According to r2SCAN+U, Ni3MnO4 in Cmmm has a magnetization M of 0.00 μB per atom.

According to DFT (r2SCAN), Zr<sub>6</sub>N in #162 has a magnetization M of 0.00 μB per atom.

At the HISS level, Tl<sub>2</sub>MnFCl<sub>3</sub> in #71 (remark: not the ground state) shows a magnetization M of 0.71 μB per atom.

At the DFT-LDA level, V2FePt6 in P-62m (remark: not the ground state) shows a magnetization M of 0.30 μB per atom.

At the DFT (r2SCAN) level, NiAgCu<sub>3</sub> in #160 shows a magnetization M of 0.08 μB per atom.

According to DFT (r2SCAN), AgPtTeO<sub>6</sub> in #15 has a magnetization M of 0.00 μB per atom.

According to DFT (PBEsol), Sc6Mg6ReAu11Sn12 in Pm has a magnetization M of 0.00 μB per atom.

According to DFT (r2SCAN), FeC<sub>2</sub>N<sub>2</sub>S<sub>2</sub> in #12 (uniaxial strain ε = -0.75% along [100]) (remark: not the ground state) has a magnetization M of 0.57 μB per atom.

According to DFT (r2SCAN), chalcopyrite AgFeSe<sub>2</sub> in #122 (remark: in its own antiferromagnetic order) has a magnetization M of 0.00 μB per atom.

According to r2SCAN+U, Li<sub>2</sub>CoO<sub>2</sub> in #137 has a magnetization M of 0.00 μB per atom.

According to DFT-LDA, a MnPt<sub>2</sub>Sn<sub>4</sub>(0001) slab in #166 (9.1 Å thick) has a magnetization M of 0.52 μB per atom.

At the r2SCAN+U level, Li<sub>2</sub>CuCo<sub>2</sub>O<sub>6</sub> in #12 shows a magnetization M of 0.00 μB per atom.

According to DFT (r2SCAN), La<sub>5</sub>In<sub>2</sub>Si<sub>2</sub> in #64 has a magnetization M of 0.00 μB per atom.

According to DFT (r2SCAN), Ti<sub>6</sub>CuGa<sub>5</sub> in #65 has a magnetization M of 0.11 μB per atom.

According to PBEsol+SOC, YFe2Ge2 in I4/mmm has a magnetization M of 0.21 μB per atom.

According to DFT (r2SCAN), Sc<sub>21</sub>Zr<sub>6</sub>N<sub>26</sub> in #166 has a magnetization M of 0.00 μB per atom.